First-principles data

According to hybrid DFT (HSE06), orthorhombic TaIrPtNi [Pmmm] has a unit cell volume of 56.56 Å³ and a number of atoms in the cell of 4.